Computed values

At the the RPA on parting layers (on PBEsol's orbitals, with r2SCAN+rVV10's spacing and relaxation) level, yttrium oxide bromide [R-3m, #166] shows an exfoliation energy by the RPA of 8.2 meV/Å².